Computed values

Calculations on NbAsSe3 (space group Pnma) with r²SCAN+rVV10 yield a plasma frequency of 1.02 eV, an rms Fermi velocity ⟨v_F²⟩^(1/2) of 1.66 ×10⁵ m/s, a ρ_0λ product of 89.4 ×10⁻¹⁶ Ω m², a minimum plasma frequency of 0.47 eV, a maximum Drude plasma frequency of 1.45 eV and a ρλ along the most favorable axis of 45.7 ×10⁻¹⁶ Ω m².
With r2SCAN meta-GGA, we obtain for orthorhombic SrRh2B2 (space group Fddd, no. 70) a plasma frequency of 2.32 eV, an rms Fermi velocity ⟨v_F²⟩^(1/2) of 4.27 ×10⁵ m/s, a ρ_0λ product of 41.0 ×10⁻¹⁶ Ω m², a minimum plasma frequency of 1.69 eV, a maximum Drude plasma frequency of 2.71 eV and a ρλ along the most favorable axis of 31.4 ×10⁻¹⁶ Ω m².
With r2SCAN meta-GGA, we obtain for tetragonal La2Ir3CuGa4 (space group P-4m2, no. 115) a plasma frequency of 4.02 eV, an rms Fermi velocity ⟨v_F²⟩^(1/2) of 4.21 ×10⁵ m/s, a ρ_0λ product of 13.4 ×10⁻¹⁶ Ω m², a minimum plasma frequency of 2.58 eV, a maximum Drude plasma frequency of 4.57 eV and a ρλ along the most favorable axis of 10.4 ×10⁻¹⁶ Ω m².
With r2SCAN meta-GGA, we obtain for tetragonal Ca2RuAuN (space group P4/mmm, no. 123) a plasma frequency of 4.94 eV, an rms Fermi velocity ⟨v_F²⟩^(1/2) of 6.92 ×10⁵ m/s, a ρ_0λ product of 14.5 ×10⁻¹⁶ Ω m², a minimum plasma frequency of 2.84 eV, a maximum Drude plasma frequency of 7.55 eV and a ρλ along the most favorable axis of 6.44 ×10⁻¹⁶ Ω m².
With r2SCAN meta-GGA, we obtain for Ba3MgIn (space group Cmcm) a plasma frequency of 2.34 eV, an rms Fermi velocity ⟨v_F²⟩^(1/2) of 3.86 ×10⁵ m/s, a ρ_0λ product of 37.2 ×10⁻¹⁶ Ω m², a minimum plasma frequency of 1.16 eV, a maximum Drude plasma frequency of 2.78 eV and a ρλ along the most favorable axis of 26.0 ×10⁻¹⁶ Ω m².
Calculations on monoclinic Co2Rh3 (space group C2/m, no. 12) with r2SCAN meta-GGA yield a plasma frequency of 5.30 eV, an rms Fermi velocity ⟨v_F²⟩^(1/2) of 3.52 ×10⁵ m/s, a ρ_0λ product of 7.06 ×10⁻¹⁶ Ω m², a minimum plasma frequency of 4.51 eV, a maximum Drude plasma frequency of 6.26 eV and a ρλ along the most favorable axis of 5.23 ×10⁻¹⁶ Ω m².
With r2SCAN meta-GGA, we obtain for Pt2Sn3 (space group P63/mmc) a plasma frequency of 5.68 eV, an rms Fermi velocity ⟨v_F²⟩^(1/2) of 9.46 ×10⁵ m/s, a ρ_0λ product of 14.9 ×10⁻¹⁶ Ω m², a minimum plasma frequency of 4.17 eV, a maximum Drude plasma frequency of 6.30 eV and a ρλ along the most favorable axis of 12.0 ×10⁻¹⁶ Ω m².
Calculations on monoclinic SrRhPb (space group C2/m, no. 12) with r2SCAN meta-GGA yield a plasma frequency of 3.32 eV, an rms Fermi velocity ⟨v_F²⟩^(1/2) of 4.94 ×10⁵ m/s, a ρ_0λ product of 23.5 ×10⁻¹⁶ Ω m², a minimum plasma frequency of 1.82 eV, a maximum Drude plasma frequency of 4.82 eV and a ρλ along the most favorable axis of 11.9 ×10⁻¹⁶ Ω m².
Calculations on MnPd6Zn5 (space group Cmmm) with r2SCAN meta-GGA yield a plasma frequency of 5.06 eV, an rms Fermi velocity ⟨v_F²⟩^(1/2) of 8.29 ×10⁵ m/s, a ρ_0λ product of 16.8 ×10⁻¹⁶ Ω m², a minimum plasma frequency of 3.30 eV, a maximum Drude plasma frequency of 6.42 eV and a ρλ along the most favorable axis of 11.0 ×10⁻¹⁶ Ω m².
Calculations on rhombohedral Pd12Cu6Sb (space group R-3, no. 148) with r2SCAN meta-GGA yield a plasma frequency of 3.67 eV, an rms Fermi velocity ⟨v_F²⟩^(1/2) of 3.47 ×10⁵ m/s, a ρ_0λ product of 14.7 ×10⁻¹⁶ Ω m², a minimum plasma frequency of 3.48 eV, a maximum Drude plasma frequency of 4.04 eV and a ρλ along the most favorable axis of 12.3 ×10⁻¹⁶ Ω m².
With r²SCAN+rVV10, we obtain for monoclinic ordered La3GeTe1.5S0.5 (space group C2/m, no. 12) a plasma frequency of 3.05 eV, an rms Fermi velocity ⟨v_F²⟩^(1/2) of 5.45 ×10⁵ m/s, a ρ_0λ product of 29.9 ×10⁻¹⁶ Ω m², a minimum plasma frequency of 2.66 eV, a maximum Drude plasma frequency of 3.25 eV and a ρλ along the most favorable axis of 26.2 ×10⁻¹⁶ Ω m².
Calculations on monoclinic TiV4Cr (space group P2_1/m, no. 11) with r2SCAN meta-GGA yield a plasma frequency of 2.75 eV, an rms Fermi velocity ⟨v_F²⟩^(1/2) of 2.31 ×10⁵ m/s, a ρ_0λ product of 16.8 ×10⁻¹⁶ Ω m², a minimum plasma frequency of 2.22 eV, a maximum Drude plasma frequency of 3.33 eV and a ρλ along the most favorable axis of 11.4 ×10⁻¹⁶ Ω m².